Calculated properties

Calculations on Ti$_{3}$PdPt$_{2}$ in Cmmm with r2SCAN meta-GGA yield an energy above hull (E$_{hull}$) of 22 meV atom⁻¹, an energy of cohesion of 5.77 eV per atom, a density of states at the Fermi energy of 0.66 per eV per atom, a bare linear specific-heat coefficient γ$_{b}$ of 9.30 mJ/(mol K²), a ρ of 11.51 g cm⁻³ and a formation energy with SOC of -0.843 eV per atom.
Calculations on LaYPd$_{2}$As$_{2}$ in P$\bar{3}$m1 with r2SCAN meta-GGA yield an energy above hull (E$_{hull}$) of 7 meV atom⁻¹, an energy of cohesion of 5.01 eV per atom, a density of states at the Fermi energy of 0.18 per eV per atom, a bare linear specific-heat coefficient γ$_{b}$ of 2.58 mJ/(mol K²) and a ρ of 7.71 g cm⁻³.
Calculations on NbMn2 in Fd-3m with r2SCAN meta-GGA yield an energy above hull (E$_{hull}$) of 55 meV atom⁻¹, an energy of cohesion of 4.30 eV per atom, a density of states at the Fermi energy of 1.12 per eV per atom, a bare linear specific-heat coefficient γ$_{b}$ of 7.89 mJ/(mol K²) and a ρ of 7.64 g cm⁻³.
Calculations on Ca$_{2}$CoPt$_{4}$Ge$_{3}$ in P$\bar{4}$m2 with r2SCAN meta-GGA yield an energy above hull (E$_{hull}$) of 44 meV atom⁻¹, an energy of cohesion of 5.07 eV per atom, a density of states at the Fermi energy of 0.54 per eV per atom, a bare linear specific-heat coefficient γ$_{b}$ of 12.8 mJ/(mol K²), a ρ of 10.36 g cm⁻³ and a formation energy with SOC of -0.728 eV per atom.
With r2SCAN meta-GGA, we obtain for La$_{4}$Ni$_{2}$InGe$_{4}$ in C2/m an energy above hull (E$_{hull}$) of 22 meV atom⁻¹, an energy of cohesion of 4.71 eV per atom, a density of states at the Fermi energy of 0.42 per eV per atom, a bare linear specific-heat coefficient γ$_{b}$ of 10.8 mJ/(mol K²) and a ρ of 7.15 g cm⁻³.
Calculations on CaCoRuGe2 in I-4m2 with r2SCAN meta-GGA yield an energy above hull (E$_{hull}$) of 11 meV atom⁻¹, an energy of cohesion of 4.64 eV per atom, a density of states at the Fermi energy of 0.52 per eV per atom, a bare linear specific-heat coefficient γ$_{b}$ of 6.10 mJ/(mol K²) and a ρ of 6.70 g cm⁻³.
Calculations on TiW in P4/nmm with DFT (PBEsol) yield a minimum optical phonon frequency ω$_{min}$ at the Γ point (imaginary modes negative) of 126.8 cm⁻¹, an average linear CTE at 300 K of 5.891 ×10⁻⁶ K⁻¹, an average Grüneisen parameter at 300 K of 1.275, a constant-pressure heat capacity (Cp) at 300 K of 49.38 J/(mol K) and an entropy (298.15 K) of 66.80 J/(mol K).
Calculations on Sr$_{2}$Ir$_{3}$CuSb$_{4}$ in P$\bar{4}$m2 with r2SCAN meta-GGA yield an energy above hull (E$_{hull}$) of 62 meV atom⁻¹, an energy of cohesion of 4.46 eV per atom, a density of states at the Fermi energy of 0.46 per eV per atom, a bare linear specific-heat coefficient γ$_{b}$ of 10.9 mJ/(mol K²), a ρ of 9.69 g cm⁻³ and a formation energy with SOC of -0.541 eV per atom.
With r2SCAN meta-GGA, we obtain for Be5Ti in P6/mmm an entropy (298.15 K) of 68.82 J/(mol K).
With PBEsol+DMFT, we obtain for Hf2RuAl3 in P63/mmc a Sommerfeld coefficient γ of 13.860 mJ/(mol K²).
Calculations on ordered CuIn$_{0.5}$Ga$_{1.5}$ in P$\bar{4}$m2 with r2SCAN meta-GGA yield an energy above hull (E$_{hull}$) of 33 meV atom⁻¹, an energy of cohesion of 3.18 eV per atom, a density of states at the Fermi energy of 0.29 per eV per atom, a bare linear specific-heat coefficient γ$_{b}$ of 2.07 mJ/(mol K²) and a ρ of 7.28 g cm⁻³.
With r2SCAN meta-GGA, we obtain for Ca$_{2}$Ir$_{2}$InGa$_{3}$ in Cm an energy above hull (E$_{hull}$) of 41 meV atom⁻¹, an energy of cohesion of 4.29 eV per atom, a density of states at the Fermi energy of 0.49 per eV per atom, a bare linear specific-heat coefficient γ$_{b}$ of 9.20 mJ/(mol K²), a ρ of 8.17 g cm⁻³ and a formation energy with SOC of -0.615 eV per atom.
Calculations on Sr$_{2}$Ni$_{5}$Zn$_{12}$ in R$\bar{3}$m with r2SCAN meta-GGA yield an energy above hull (E$_{hull}$) of 42 meV atom⁻¹, an energy of cohesion of 2.56 eV per atom, a density of states at the Fermi energy of 0.47 per eV per atom, a bare linear specific-heat coefficient γ$_{b}$ of 21.1 mJ/(mol K²) and a ρ of 7.19 g cm⁻³.
Calculations on Sc$_{6}$Zr$_{2}$N$_{7}$ in Fm$\bar{3}$m (element: Zr) with r2SCAN, harmonic yield a ratio of the frequencies just above and just below the lowest phonon gap in r2SCAN (1 for a gapless spectrum) of 1.05, a DFT-r2SCAN zero point energy of 66.8 meV atom⁻¹, a harmonic vibrational entropy at 298 K from r2SCAN of 246 J/(mol K), an average vibrational frequency of Zr (r2SCAN) of 205 cm⁻¹, a mean force constant of Zr (r2SCAN) of 249 N/m and a 1D u$_{rms}$(Zr) at 0 K (r2SCAN) of 0.0316 Å.
Calculations on Ir7Ga in Fm-3m with r2SCAN meta-GGA yield an energy above hull (E$_{hull}$) of 20 meV atom⁻¹, an energy of cohesion of 6.68 eV per atom, a density of states at the Fermi energy of 0.70 per eV per atom, a bare linear specific-heat coefficient γ$_{b}$ of 13.20 mJ/(mol K²), a ρ of 20.71 g cm⁻³ and a formation energy with SOC of -0.097 eV per atom.
With r2SCAN meta-GGA, we obtain for HoPt3 in Pm-3m (remark: 4f levels left out) an energy above hull (E$_{hull}$) of 0.0 meV atom⁻¹, a density of states at the Fermi energy of 0.72 per eV per atom, a bare linear specific-heat coefficient γ$_{b}$ of 6.76 mJ/(mol K²), a ρ of 18.39 g cm⁻³ and a formation energy with SOC of -1.100 eV per atom.
Calculations on HfZr$_{2}$NiPd$_{3}$As$_{4}$ in Pm with r2SCAN meta-GGA yield an energy above hull (E$_{hull}$) of 17 meV atom⁻¹, an energy of cohesion of 5.08 eV per atom, a density of states at the Fermi energy of 0.13 per eV per atom, a bare linear specific-heat coefficient γ$_{b}$ of 3.3 mJ/(mol K²), a ρ of 8.91 g cm⁻³ and a formation energy with SOC of -0.879 eV per atom.
Calculations on Nb$_{4}$NiC$_{2}$ in Cmcm with r2SCAN meta-GGA yield an energy above hull (E$_{hull}$) of 21 meV atom⁻¹, an energy of cohesion of 7.04 eV per atom, a density of states at the Fermi energy of 0.59 per eV per atom, a bare linear specific-heat coefficient γ$_{b}$ of 9.73 mJ/(mol K²) and a ρ of 8.02 g cm⁻³.
With r2SCAN meta-GGA, we obtain for Ti$_{3}$MoC$_{3}$ in Cmcm an energy above hull (E$_{hull}$) of 81 meV atom⁻¹, an energy of cohesion of 6.83 eV per atom, a density of states at the Fermi energy of 0.28 per eV per atom, a bare linear specific-heat coefficient γ$_{b}$ of 4.69 mJ/(mol K²) and a ρ of 5.81 g cm⁻³.
Calculations on ZrW$_{2}$CrN$_{2}$ in P4mm with PBEsol+DMFT yield a Sommerfeld coefficient γ of 4.944 mJ/(mol K²).
Calculations on Ti$_{5}$Al$_{3}$ in I4/mcm with PBEsol+DMFT yield a Sommerfeld coefficient γ of 51.208 mJ/(mol K²).
With r2SCAN+rVV10, we obtain for AcPdScTe$_{3}$ in P2$_{1}$/m an energy above hull (E$_{hull}$) of 18 meV atom⁻¹, an energy of cohesion of 4.76 eV per atom, a density of states at the Fermi energy of 0.04 per eV per atom, a bare linear specific-heat coefficient γ$_{b}$ of 0.60 mJ/(mol K²), a ρ of 7.47 g cm⁻³ and a formation energy with SOC of -1.416 eV per atom.
Calculations on Tm2BeB3C2 in Pmc21 with first-order quasi-harmonic phonons in HSE06 (with r2SCAN's k-mesh correction) yield an average linear thermal expansion coefficient at 300 K (HSE06) of 6.4 ×10⁻⁶ K⁻¹, an average linear CTE (300–1000 K, HSE06) of 8.2 ×10⁻⁶ K⁻¹, a HSE06-calculated mean Grüneisen constant at 300 K of 1.28, a HSE06 thermal pressure coefficient at 300 K of 3.19 MPa/K, a K$_{R}$ (300 K, HSE06) of 163.8 GPa and a HSE06 isobaric heat capacity at 300 K of 128.8 J/(mol K).
Calculations on PtSn$_{2}$Nb$_{2}$S$_{10}$ in P$\bar{3}$m1 with PBEsol+DMFT yield a Sommerfeld coefficient γ of 15.21 mJ/(mol K²).
With r2SCAN+rVV10, we obtain for NbOF3 in Aem2 a molar heat capacity at constant volume at 50 K of 19.5 J/(mol K), a molar heat capacity at constant volume at 100 K of 50.0 J/(mol K), a molar heat capacity at constant volume at 200 K of 83.0 J/(mol K), a molar heat capacity at constant volume at 298 K of 99.0 J/(mol K), a molar heat capacity at constant volume at 600 K of 116.5 J/(mol K) and a molar heat capacity at constant volume at 1000 K of 121.5 J/(mol K).
Calculations on Rh$_{2}$PdPt$_{9}$ in P4/mmm with r2SCAN meta-GGA yield an energy above hull (E$_{hull}$) of 9 meV atom⁻¹, an energy of cohesion of 5.53 eV per atom, a density of states at the Fermi energy of 1.24 per eV per atom, a bare linear specific-heat coefficient γ$_{b}$ of 35.2 mJ/(mol K²) and a ρ of 18.97 g cm⁻³.
With r2SCAN meta-GGA, we obtain for Sr$_{3}$PdIn in C2/m an energy above hull (E$_{hull}$) of 79 meV atom⁻¹, an energy of cohesion of 2.83 eV per atom, a density of states at the Fermi energy of 0.43 per eV per atom, a bare linear specific-heat coefficient γ$_{b}$ of 5.00 mJ/(mol K²) and a ρ of 4.47 g cm⁻³.
With r2SCAN meta-GGA, we obtain for NiRh$_{3}$Ga$_{2}$ in P4/mmm an energy above hull (E$_{hull}$) of 52 meV atom⁻¹, an energy of cohesion of 4.93 eV per atom, a density of states at the Fermi energy of 0.43 per eV per atom, a bare linear specific-heat coefficient γ$_{b}$ of 6.00 mJ/(mol K²) and a ρ of 10.65 g cm⁻³.
With r2SCAN meta-GGA, we obtain for TiPtZnAl in F$\bar{4}$3m an energy above hull (E$_{hull}$) of 80 meV atom⁻¹, an energy of cohesion of 4.55 eV per atom, a density of states at the Fermi energy of 0.48 per eV per atom, a bare linear specific-heat coefficient γ$_{b}$ of 4.56 mJ/(mol K²), a ρ of 9.34 g cm⁻³ and a formation energy with SOC of -0.689 eV per atom.
With PBEsol+DMFT, we obtain for RhPt$_{2}$Ge$_{4}$(010) in C2/m (thickness t = 5.0 Å) a Sommerfeld coefficient γ of 7.518 mJ/(mol K²).
Calculations on ZrMnGe in P$\bar{6}$2m (lattice parameters set to TaMnGe values) with PBEsol+DMFT yield a Sommerfeld coefficient γ of 14.070 mJ/(mol K²).
Calculations on Pd$_{2}$GeAs in Pmc2$_{1}$ with r2SCAN meta-GGA yield an energy above hull (E$_{hull}$) of 82 meV atom⁻¹, an energy of cohesion of 4.09 eV per atom, a density of states at the Fermi energy of 0.43 per eV per atom, a bare linear specific-heat coefficient γ$_{b}$ of 4.04 mJ/(mol K²) and a ρ of 8.97 g cm⁻³.